Computed values

Task: estimate the MS-B86bl result for MgPtLa2N [P4/mmm].
Answer: average volume per atom 21.4 A^3/atom

Task: estimate the DFT (r2SCAN) result for Fe5Si3 [Cmmm] (remark: metallic, and in good metals electrons carry most of the heat).
Answer: Pugh's ratio B/G 1.63, longitudinal wave velocity 7.94 km s⁻¹, transverse elastic wave velocity vt 4.61 km s⁻¹, vm 5.12 km s⁻¹, TD 698 K and minimum lattice thermal conductivity 2.0 W/mK
As measured, Fe5Si3 (P63/mcm) has a Debye temperature of 418 K.